First-principles data

We ran SOGGA on a (100) film of YMnPdSi$_2$ (about 8 Å thick, with rhenium in place of the outermost manganese) and found that its mean density of states in a window of roughly ±0.2 eV centred on E$_F$ is 0.704 states/eV per atom, its spin polarization around the Fermi energy is -38.35 % and its largest local spin magnetic moment μ$_{spin}$ is 1.165 Bohr magnetons.

We ran r2SCAN+rVV10 on hexagonal ordered W$_{0.5}$Mo$_{0.5}$S$_2$ (P$\bar{6}$m2) (T = 300 K) and found that its 50% thermal conductivity accumulation frequency is 106 1/cm and its 90% thermal conductivity accumulation frequency is 154 1/cm.

We ran DFT (r2SCAN) on ferroelectric PbBi$_2$Nb$_2$O$_9$ and found that its shear modulus μ is 41.8 GPa, its elastic modulus is 104 GPa, its lateral contraction ratio ν is 0.24, its ρ is 8.04 g cm⁻³, its hydrostatic bulk modulus is 64.7 GPa and its universal anisotropy factor A$_U$ is 1.4.

We ran r2SCAN+rVV10 on rhombohedral Bi2Te3 (R-3m) and found that its mass-specific heat capacity at 300 K is 0.155 kJ/(kg K).

When triclinic C$_{10}$H$_{21}$Cl$_2$N$_3$OPt (P$\bar{1}$) is calculated with r2SCAN+rVV10, the hole mass 4° off the c-axis is 17 m_0 and the hole effective mass at 8° from the normal to the ac plane is 46 m_0.

When tetragonal Y$_3$Ni$_2$Au (P4/mmm) is calculated with DFT (PBEsol) (remark: without LO-TO splitting), the top zone-centre optical mode is 180 1/cm.

When tetragonal Ag$_2$MgSiS$_4$ (I$\bar{4}$) (T = 300 K) is calculated with DFT (r2SCAN), the κ$_{lat}$ (a axis) is 0.73 W/(m K), the lattice thermal conductivity κ$_l$ in the b direction is 0.73 W/(m K) and the κ$_L$ along c is 0.64 W/(m K).

When rhombohedral RbYbO$_2$ (R$\bar{3}$m) (T = 600 K) is calculated with DFT (r2SCAN), the lattice component of thermal conductivity (κ$_l$) is 4.1 W/(m K), the lattice thermal conductivity κ$_l$ in the absence of isotopic disorder is 4.1 W/(m K), the lattice thermal conductivity including grain-boundary scattering (100 nm grains) is 3.4 W/(m K), the lattice thermal diffusivity is 1.7 mm²/s, the volumetric heat capacity at constant volume is 2.44 MJ/(m³ K) and the heat-capacity-weighted mean anharmonic linewidth relative to frequency (%) is 3.8.

When chalcopyrite CuGaTe$_2$ is calculated with HSE06 with spin–orbit coupling, the S$_{undoped}$(600 K) is -314 μV/K and the S$_{undoped}$(900 K) is -164 μV/K.

We ran DFT (r2SCAN) on orthorhombic YRh$_2$Si$_4$ (Pnma) and found that its n(Y 4d) per atom summed over filled states is 2.5, its yttrium 4d band centre (filled states only, Fermi level at zero) is -3.56 eV, its n(Rh 4d) per atom summed over filled states is 8.4, its rhodium 4d band centre (filled states only, Fermi level at zero) is -3.80 eV, its n(Si 3p) per atom summed over filled states is 2.7 and its silicon 3p band centre (filled states only, Fermi level at zero) is -4.20 eV.

We ran r2SCAN+rVV10 on SrAl2S4 (Cccm) and found that its shear modulus μ is 27 GPa and its elastic modulus is 67 GPa.

When tetragonal Cs$_2$AuO$_2$ (I4/mmm) is calculated with r2SCAN+rVV10, the total magnetic moment per atom is 0.00 Bohr magnetons per atom.

When NaScSn2Cl8 (P2/m) is calculated with r2SCAN+rVV10, the ΔH$_f$ is -1.76 eV per atom.

When tetragonal ordered Cd$_{0.5}$Zn$_{0.5}$PbAs$_2$ (I$\bar{4}$) is calculated with DFT (r2SCAN), the lowest zone-center optical phonon frequency (negative if imaginary) is 43.90 1/cm.

We ran DFT (r2SCAN) on cubic Al$_3$BN$_4$ (P$\bar{4}$3m) and found that its lowest zone-center optical phonon frequency (negative if imaginary) is 350.1 1/cm, its relative permittivity ε$_r$ (electronic contribution, averaged over directions) is 4.489, its isotropically averaged refractive index n(λ → ∞) is 2.119 and its n$_e$ − n$_o$ is 0.000.

We ran hybrid DFT (HSE06) on In vacancy in amorphous In2O3 (remark: this method missed its lab check; a learned potential made the glass; only 3 of 6 sites gave a value) and found that its 1σ site-to-site variation in the vertical trap level above E$_V$, charge state change -3 to -2 is 0.03 eV.